crystal, space group, system, method, remark, result, observed
ZrSiC2, P3m1, "Ta substituting for Zr, 1 in 9", r2SCAN-L, doubtful, substitution energy 0.54 eV, -
Gd₆O₁₂Os, R-3, -, r²SCAN, -, in-plane (ab) hole effective mass 4.2 mₑ; mh* (∥ c) 5.8 mₑ, -
Mg₄S₄SeTeZn₂, Cm, -, HSE, -, compression modulus 57 GPa, -
MnP-type iridium monosilicide, Pnma, -, HSE, -, formation energy per atom -0.85 eV/atom, formation enthalpy = -134 kJ/mol (298 K)
Ag₂CdGeO₄, I-4, p-type conduction, HSE06 + SOC, -, (PF/τ)_max (300 K) 5.5 ×10¹⁰ W/(m K² s); (PF/τ)_max (600 K) 14 ×10¹⁰ W/(m K² s); (PF/τ)_max (900 K) 21 ×10¹⁰ W/(m K² s), -
Ba₄O₁₂TiZr₃, I4mm, Ba 3d5/2 core-level photoemission, HSE, -, EB referred to the valence-band maximum (VBM) 773.14 eV, -
BaSn2P2, R-3m, -, r2SCAN+rVV10, -, "Λ at κ_cum/κL = 0.5 (r2SCAN phonon BTE, 300 K) 33.6 nm; four-phonon scattering fraction for heat-carrying modes at 300 K from the Boltzmann transport equation with r2SCAN 21.6 %", -
ordered Ga₀.₅Al₀.₅F₃, R-3, Si at the Ga position (Si_Ga), r2SCAN with HSE06 band edges, further charges may be stable, trap level Et − Ev (0/+) 7.27 eV; donor ionization energy (0/+) 1.65 eV, -